When antiperovskite Ti3InN(100) with an orthorhombic Cu3Ge(001) overlayer is calculated with r2SCAN+rVV10, the interface separation energy is 2.80 J m⁻², the shortest nearest-neighbor distance across the interface is 2.50 angstrom and the contact potential is 1.05 eV.
We ran r2SCAN+rVV10 on tetragonal HfO2(100) with an orthorhombic CsCuO(100) overlayer, fit 3 and found that its interface separation energy is 0.979 J m⁻², its shortest nearest-neighbor distance across the interface is 2.04 angstrom and its interface dipole potential is -1.05 eV.
When tetragonal BaHfN2(001) with a loellingite FeAs2(101) overlayer is calculated with r2SCAN+rVV10, the interface separation energy is 1.11 J m⁻², the shortest nearest-neighbor distance across the interface is 2.09 angstrom and the interface dipole potential is 4.55 eV.
When palmierite-type Ba3P2O8(0001) with a tetragonal Hf3Si2(110) overlayer is calculated with r2SCAN+rVV10 (remark: this method failed a lab check: work of separation), the interface separation energy is 0.99 J m⁻².
When P-6m2 WN(10-10) on P42/mnm MnO2(100) is calculated with r2SCAN+rVV10 (remark: this method failed a lab check: work of separation), the interface separation energy is 2.43 J m⁻².
When I4/mmm Rb2HgO2(001) on F-43m ScNiBi(100) is calculated with r2SCAN+rVV10, the interface separation energy is 0.51 J m⁻², the shortest nearest-neighbor distance across the interface is 1.84 angstrom and the interface dipole potential is -2.25 eV.
We ran r2SCAN+rVV10 on cubic CrN(100) with a stannite Cu2CdSnTe4(103) overlayer and found that its interface separation energy is 0.74 J m⁻², its shortest nearest-neighbor distance across the interface is 2.69 angstrom and its interface dipole potential is 0.83 eV.
We ran r2SCAN+rVV10 on rhombohedral Ca2AsI(0001) with a cubic PbSe(111) overlayer and found that its interface separation energy is 0.233 J m⁻², its shortest nearest-neighbor distance across the interface is 3.84 angstrom and its interface dipole potential is -0.677 eV.
We ran r2SCAN+rVV10 on cubic BAs(110) with a fcc Au(110) overlayer (remark: this method failed a lab check: work of separation) and found that its interface separation energy is 1.60 J m⁻².
We ran r2SCAN+rVV10 on Pna21 BeSiN2(010) on Pnma BaSi2O5(100) and found that its interface separation energy is 1.04 J m⁻², its shortest nearest-neighbor distance across the interface is 1.69 angstrom and its interface dipole potential is 4.07 eV.
When tetragonal TiAlN2(001) [rock salt (100)] with a hexagonal Ho(10-10) overlayer is calculated with r2SCAN+rVV10, the interface separation energy is 2.29 J m⁻², the shortest nearest-neighbor distance across the interface is 2.49 angstrom and the contact potential is 1.82 eV.
When trigonal BaMg2P2(10-11) with a tetragonal HfO2(100) overlayer is calculated with r2SCAN+rVV10, the interface separation energy is 1.02 J m⁻², the shortest nearest-neighbor distance across the interface is 1.96 angstrom and the interface dipole potential is 0.31 eV.
We ran r2SCAN+rVV10 on cubic SrS(100) with a tetragonal LuPO4(110) overlayer and found that its interface separation energy is 0.568 J m⁻², its shortest nearest-neighbor distance across the interface is 2.42 angstrom and its interface dipole potential is 0.907 eV.
We ran r2SCAN+rVV10 on cubic NaCl(100) with a rhombohedral Sb(0001) overlayer (remark: this method failed a lab check: work of separation) and found that its interface separation energy is 0.223 J m⁻².
We ran r2SCAN+rVV10 on rutile RuO2(110) with a fcc Pt(111) overlayer, fit 3 and found that its interface separation energy is 1.83 J m⁻², its shortest nearest-neighbor distance across the interface is 2.00 angstrom and its contact potential is 0.366 eV.
We ran r2SCAN+rVV10 on tetragonal ZnP2(001) with a TiSi2(010) (Cmcm) overlayer (remark: this method failed a lab check: work of separation) and found that its interface separation energy is 1.66 J m⁻².
When I4/mmm MoSi2(101) on Fm-3m Li2O(111) is calculated with r2SCAN+rVV10 (remark: this method failed a lab check: work of separation), the interface separation energy is 0.876 J m⁻².
When rhombohedral RbPrSe2(0001) with a trigonal Ti2O(0001) overlayer is calculated with r2SCAN+rVV10 (remark: this method failed a lab check: work of separation), the interface separation energy is 0.40 J m⁻².
When CaWO4(112) (scheelite structure) with an Ir(001) overlayer is calculated with r2SCAN+rVV10 (remark: this method failed a lab check: a work of adhesion's change between two substrates), the work of interfacial separation per unit area is 1.03 J m⁻², the Wad (capped at 2γ_metal) is 1.03 J m⁻² and the contact angle (CA) is 135 degrees.
When C2/m NbAs2(10-1) on Cmcm Ca3VN3(010) is calculated with r2SCAN+rVV10 (remark: this method failed a lab check: work of separation), the interface separation energy is 0.877 J m⁻².
We ran r2SCAN+rVV10 on KCl(110) (rock salt structure) with a Mo(110) overlayer (remark: this method failed a lab check: a work of adhesion's change between two substrates) and found that its work of interfacial separation per unit area is 0.59 J m⁻², its Wad (capped at 2γ_metal) is 0.59 J m⁻² and its contact angle (CA) is 146 degrees.
We ran r2SCAN+rVV10 on rhombohedral KPrS2(0001) with a rhombohedral Sb2Te3(0001) overlayer and found that its interface separation energy is 0.23 J m⁻², its shortest nearest-neighbor distance across the interface is 3.64 angstrom and its interface dipole potential is 1.48 eV.
When Cmce P(010) on Pm-3m Na3OCl(100) is calculated with r2SCAN+rVV10, the interface separation energy is 0.55 J m⁻², the shortest nearest-neighbor distance across the interface is 2.80 angstrom and the interface dipole potential is 1.02 eV.
We ran r2SCAN+rVV10 on monoclinic AlGa3N4(010) [wurtzite (11-20)] with a cubic LaAlO3(100) overlayer and found that its interface separation energy is 2.66 J m⁻², its shortest nearest-neighbor distance across the interface is 1.86 angstrom and its interface dipole potential is -1.19 eV.